Simulation summary

Compound  Symmetry  System  Functional  net magnetization [Bohr magnetons per atom]
CeEuAgTe₂Se  Cmcm  -  r2SCAN+rVV10  1.33
TiMnTe₄  P3̄m1  -  r2SCAN+rVV10  0.52
Y₂CoPt  P4/mmm  on the lattice of Y2CoNi  LDA (VWN)  0.07
FeCoO₄  Imm2  -  r2SCAN  0.15